Calculations on Zn substituting for Al in Mg2AgAlTe4 (I-42m) (1 in 5) with LDA (remark: doubtful: it includes the strain energy of another functional's geometry) yield a substitution energy of 1.11 eV.
With r2SCAN+rVV10+SOC, we obtain for a niobium-for-scandium substitution (16-fold site) in Pt7 Sc3 Si4 (No. 2) (1 out of 6) (remark: doubtful: it includes the strain energy of another functional's geometry) a substitution energy of 2.10 eV.
With WC, we obtain for a rubidium-for-potassium substitution (next to 6 Br) in Br4 H1 K5 (No. 139) (1 out of 15) (remark: doubtful: it includes the strain energy of another functional's geometry) a substitution energy of 0.05 eV.
Calculations on Mo substituting for Au in Au3Cu (Pm-3m) (1 in 24) with PBEsol yield a substitution energy of 1.55 eV.
With r²SCAN, we obtain for Li substituting for Ti (site 2 of 2) in γ-Ti3O5 (C2/c) (1 in 12) a substitution energy of 0.07 eV.
Calculations on Hg substituting for Ga (next to 8 Ga and 4 La) in LaScGa6 (P4/mmm) (1 in 24) with r2SCAN-L (remark: doubtful: it includes the strain energy of another functional's geometry) yield a substitution energy of 0.35 eV.
With r2SCAN+D3(BJ)-ATM+SOC, we obtain for a tin-for-aluminum substitution (site 3 of 3) in Al5 In2 Sb7 (No. 119) (1 out of 10) (remark: doubtful: it includes the strain energy of another functional's geometry) a substitution energy of 1.26 eV.
With PBEsol, we obtain for an arsenic-for-antimony substitution in Ca6 Pd1 Sb2 (No. 189) (1 out of 6) a substitution energy of -0.12 eV.
With HSE06, we obtain for a gallium-for-aluminum substitution (6-fold site) in Al7 Ca1 Cu2 Y2 (No. 166) (1 out of 28) a substitution energy of -0.04 eV.
Calculations on Te substituting for Sb in CsSnSb (P3m1) (1 in 9) with r2SCAN+D3(BJ) (remark: doubtful: it includes the strain energy of another functional's geometry) yield a substitution energy of -0.02 eV.
With PBEsol, we obtain for Sb substituting for Si in Ti3C2Si (P63/mmc) (1 in 8) a substitution energy of 0.42 eV.
Calculations on Ga substituting for Sn (site 2 of 4) in Sn2Si2Ge3 (Cm) (1 in 12) with PBEsol yield a substitution energy of -0.21 eV.
With MACE-MPA-0 (machine-learned potential), we obtain for N substituting for O (site 2 of 3) in Sr2Cu3O5 (Cmmm) (1 in 20) a substitution energy of 3.63 eV.
With PBEsol, we obtain for C substituting for O in ilmenite CdSnO3 (R-3) (1 in 24) a substitution energy of 7.64 eV.
With MACE-MPA-0 (machine-learned potential), we obtain for a magnesium-for-tungsten substitution in Rh3 W1 (No. 194) (1 out of 6) a substitution energy of -0.13 eV.
With PBEsol, we obtain for a boron-for-silicon substitution in stannite-type Cu2ZnSiTe4 (1 out of 4) a substitution energy of 0.99 eV.